Simulation summary

| crystal | symmetry | case | functional | remark | result |
|---|---|---|---|---|---|
| zinc silicate | I-42m, tetragonal | +0.5% [001] uniaxial strain | r2SCAN | - | E_strain 0.037 meV/atom; uniaxial normal stress (compression negative) 0.238 GPa |
| Y2LuAlO6 | R-3, rhombohedral | +1% isotropic strain within the (10-10) plane | PBEsol | - | E_strain 2.038 meV/atom; mean in-plane stress σ_∥ (positive = tensile) 2.692 GPa |
| Si3As4 | P-43m, cubic | -4.5% [111] uniaxial strain | PET-MAD-S 1.6 (machine-learned potential) | - | E_strain 18.32 meV/atom; uniaxial normal stress (compression negative) -5.907 GPa |
| Bi2TeI | R-3m | -0.8% biaxial strain in the (0001) plane | rev-vdW-DF2 | - | E_strain 0.634 meV/atom; mean in-plane stress σ_∥ (positive = tensile) -0.344 GPa |
| TiVGe2 | Pmm2, orthorhombic | -3% isotropic strain within the (100) plane | PET-OMAD-S (machine-learned potential) | - | E_strain 7.327 meV/atom; mean in-plane stress σ_∥ (positive = tensile) 0.447 GPa |
| Sb4S3SeTe2 | R3m, rhombohedral | shear strain of +5.4% between the [11-20] and [1-100] directions | PET-MAD-S 1.6+D3(BJ) (machine-learned potential) | - | E_strain 6.590 meV/atom; shear stress 1.382 GPa |
| β-indium monoselenide | - | -1% isotropic strain within the (0001) plane | r2SCAN+D4 | - | E_strain 1.703 meV/atom; mean in-plane stress σ_∥ (positive = tensile) -0.877 GPa |
| aluminum niobate | Pnc2, orthorhombic | +0.8% [100] uniaxial strain | r2SCAN | - | E_strain 0.661 meV/atom; uniaxial normal stress (compression negative) 2.627 GPa |
| TiGeO4 | I-4m2 | -3% biaxial strain in the (001) plane | r2SCAN | - | E_strain 21.29 meV/atom; mean in-plane stress σ_∥ (positive = tensile) -10.29 GPa |
| Cd2Hg2ZnSe5 | I-4m2 | +2% uniaxial strain along [001] | N12 | - | E_strain 0.908 meV/atom; uniaxial normal stress (compression negative) 0.608 GPa |
| CdZn3Hg2S5Se | Cm | +3.6% biaxial strain in the (001) plane, other dimensions held | LDA | - | E_strain 27.23 meV/atom; mean in-plane stress σ_∥ (positive = tensile) 5.112 GPa |
| Ti2AgAl3 | Cmmm, orthorhombic | +0.75% isotropic strain within the (010) plane | EAM (force field) | doubtful: it relaxed to a cell whose proportions differ from the given one's by over 8% | E_strain 0.252 meV/atom; mean in-plane stress σ_∥ (positive = tensile) 0.309 GPa |
| AuRh7 | Fm-3m, cubic | -1.2% [110] uniaxial strain | GFN1-xTB (tight binding) | - | E_strain 0.873 meV/atom; uniaxial normal stress (compression negative) -1.950 GPa |
| Mg2AgGaSe4 | I-42m, tetragonal | shear strain of +3.38% between the [100] and [001] directions | SevenNet-0+D3(BJ) (machine-learned potential) | - | E_strain 1.823 meV/atom; shear stress 0.682 GPa |
| Ag2Zn | I4/mmm, tetragonal | +2.4% isotropic strain within the (100) plane | optB88-vdW | doubtful | E_strain 3.088 meV/atom |
| Ba3HfZrTiO9 | P3m1 | +1% biaxial strain in the (0001) plane | PBEsol | - | E_strain 2.825 meV/atom; mean in-plane stress σ_∥ (positive = tensile) 3.247 GPa |